Task: estimate the PET-OMat-S (machine-learned potential) result for NiAs-type MnSb (P63/mmc).
Answer: unit cell volume 80.56 Å³, number of atoms in the cell 4 and volume per atom 20.14 Å³